{"formula": "Sr2Ir", "sg": "C2/m", "xc": "HSE", "unit cell volume [Å³]": 385.9, "number of formula units Z": 4, "volume per atom [Å³]": 32.16}
{"formula": "NiPtAg6Cu8", "sg": "Pm", "xc": "EAM (force field)", "unit cell volume [Å³]": 226.5, "number of atoms in the cell": 16}
{"formula": "Ge7C", "sg": "Cm", "xc": "vdW-DF3-opt1", "unit cell volume [Å³]": 317.4, "number of formula units Z": 2}
{"formula": "MnNbP2", "sg": "P-3m1", "xc": "MACE-MPA-0 (machine-learned potential)", "unit cell volume [Å³]": 56.96, "number of atoms in the cell": 4, "volume per atom [Å³]": 14.24}
{"formula": "MgCd4S4Se", "sg": "R3m", "xc": "PW91", "unit cell volume (hexagonal axes) [Å³]": 789.0, "number of formula units Z": 3}
{"formula": "Zr2S3Te", "sg": "P3m1", "xc": "PBE+D3(BJ)", "unit cell volume (6 atoms) [Å³]": 142.0, "volume per atom [Å³]": 23.67}
{"formula": "CsRb3Se2", "sg": "P-4m2", "xc": "WC", "unit cell volume [Å³]": 261.7, "number of formula units Z": 1}
{"formula": "MgMoO3", "sg": "Pnma", "xc": "r2SCAN+U", "unit cell volume (20 atoms) [Å³]": 214.0}
{"formula": "lithium phosphate", "sg": "I-42m", "xc": "AM05", "unit cell volume (Z = 2) [Å³]": 157.9, "volume per atom [Å³]": 9.868}
{"formula": "W4TcP5", "sg": "Amm2", "xc": "GGA-PBEsol", "unit cell volume (Z = 2) [Å³]": 282.6}
{"formula": "Bi3PO7", "sg": "P-1", "xc": "SevenNet-0+D3(BJ) (machine-learned potential)", "unit cell volume (Z = 2) [Å³]": 288.2, "volume per atom [Å³]": 13.10}
{"formula": "GaTiSbO6", "sg": "P-421m", "xc": "r2SCANh", "unit cell volume [Å³]": 191.0, "number of formula units Z": 2, "volume per atom [Å³]": 10.61}